{"compound": "delta-AlO(OH)", "space_group": "Pmn21", "method": "B3LYP", "conventional cell volume (8 atoms) [Å³]": 58.16, "volume per atom [Å³]": 7.270}
{"compound": "La5Si3", "space_group": "I4/mcm", "method": "HSE06", "conventional cell volume (32 atoms) [Å³]": 902.1}
{"compound": "Hf5Te4", "space_group": "I4/m", "method": "r²SCAN", "conventional cell volume (Z = 2) [Å³]": 436.0}
{"compound": "Na2ThBr5Cl", "space_group": "Cm", "method": "r2SCAN+D3(BJ)-ATM", "conventional cell volume (18 atoms) [Å³]": 587.4}
{"compound": "TlGaPaCl6", "space_group": "P-31c", "method": "r2SCAN+rVV10", "conventional cell volume [Å³]": 592.7, "number of formula units Z": 2}
{"compound": "Ta2MoWS8", "space_group": "Pmm2", "method": "r2SCAN+D3(BJ)", "conventional cell volume [Å³]": 224.5, "number of formula units Z": 1}
{"compound": "SnSiO4", "space_group": "C2", "method": "SevenNet-0 (machine-learned potential)", "conventional cell volume [Å³]": 476.2, "number of formula units Z": 4, "volume per atom [Å³]": 19.84}
{"compound": "RbCd2BO3BrCl", "space_group": "R3", "method": "PBEsol", "conventional cell volume (hexagonal axes) [Å³]": 697.9, "number of atoms in the cell": 27, "volume per atom [Å³]": 25.85}